With PET-OMat-S (machine-learned potential), we obtain for Mg2 S3 Se1 Zn2 (P3m1) a volume of the unit cell of 180.2 Å³ and a number of atoms in the cell of 8.
With PET-OMAD-S (machine-learned potential), we obtain for the magnesium scandium aluminum telluride MgScAlTe$_{4}$ (I-4) a volume of the unit cell of 462.3 Å³, a number of formula units Z of 2 and a volume per atom of 33.02 Å³.
Calculations on SrPt2Zn2 (I4/mmm) with r2SCAN meta-GGA yield a volume of the unit cell of 191.6 Å³ and a number of formula units Z of 2.
Calculations on Ge2 Hf1 O8 Ti1 (Cm) with HSE06 hybrid DFT yield a volume of the unit cell of 276.4 Å³ and a number of formula units Z of 2.